HSE06+D3 gives orthorhombic C₈O₄Te₂ (Pnnm, no. 58) (biaxially strained by +3% in the (001) plane, cell otherwise fixed) a lowest optical phonon at the zone centre (negative if imaginary) of 26.63 cm⁻¹.
r²SCAN predicts that monoclinic ZrSrO₃ (C2/m, no. 12) has a lowest optical phonon at the zone centre (negative if imaginary) of 93.62 cm⁻¹, a mean lattice thermal conductivity at 300 K of 6.566 W/(m K) and a mean lattice thermal conductivity at 300 K with a single isotope of each element of 6.591 W/(m K). As measured, ZrSrO3 (Pnma) has a thermal conductivity of 0.0226 W/(cm K) (ceramic, 298.2 K, 88% dense).
HSE gives trigonal ThCu₂Sb₂ (P3̄m1, no. 164) (same cell size and shape as Na₂ThSb₂) a lowest optical phonon at the zone centre (negative if imaginary) of 36.96 cm⁻¹.
PET-MAD-S 1.6 (machine-learned potential) predicts that orthorhombic Ga₃BP₃Sb (Amm2, no. 38) has a lowest optical phonon at the zone centre (negative if imaginary) of 80.46 cm⁻¹, a mean lattice thermal conductivity at 300 K of 42.86 W/(m K) and a mean lattice thermal conductivity at 300 K with a single isotope of each element of 44.80 W/(m K).
GGA-PBEsol predicts that monoclinic Ge₄Sn₂S₃Se₃ (Cm, no. 8) has a lowest optical phonon at the zone centre (negative if imaginary) of -62.27 cm⁻¹.
GGA-PBEsol gives tetragonal Ga₆P₃As₂Sb (P4̄m2, no. 115) a lowest optical phonon at the zone centre (negative if imaginary) of 47.36 cm⁻¹.
GGA-PBEsol gives trigonal Cd₂OTe (P3m1, no. 156) (under 1 GPa) a lowest optical phonon at the zone centre (negative if imaginary) of 19.62 cm⁻¹.
PET-OMat-S+D3(BJ) (machine-learned potential) gives AgZn2GaSe4 (I-42m) (+2.4% uniaxial strain along [110]) a lowest optical phonon at the zone centre (negative if imaginary) of 38.54 cm⁻¹.
GGA-PBEsol predicts that HfTi2GeO8 (Cmm2) has a lowest optical phonon at the zone centre (negative if imaginary) of -109.9 cm⁻¹, a mean electronic relative permittivity of 6.213 and a long-wavelength refractive index (mean over directions) of 2.493.
r²SCAN gives orthorhombic In₂Rb (Imma, no. 74) (same cell size and shape as CsIn₂) a lowest optical phonon at the zone centre (negative if imaginary) of 43.10 cm⁻¹.
GGA-PBEsol predicts that KNaZn2As2 (P-3m1) has a lowest optical phonon at the zone centre (negative if imaginary) of 48.41 cm⁻¹, a mean lattice thermal conductivity at 300 K of 2.702 W/(m K), a lattice thermal conductivity across the c axis at 300 K of 3.677 W/(m K), a lattice thermal conductivity along the c axis at 300 K of 0.751 W/(m K) and a mean lattice thermal conductivity at 300 K with a single isotope of each element of 2.730 W/(m K).
WC predicts that damiaoite (In₂Pt) (+1.5% [110] uniaxial strain) has a lowest optical phonon at the zone centre (negative if imaginary) of 129.8 cm⁻¹.